DFT results

Compound	Symmetry	Method	Average distance from P to its 2 nearest neighbors [angstrom]	Average distance from As to its 2 nearest neighbors [angstrom]
monoclinic ordered BaInAs₀.₇₅P₀.₂₅	Pm, no. 6	r2SCAN	2.680	2.761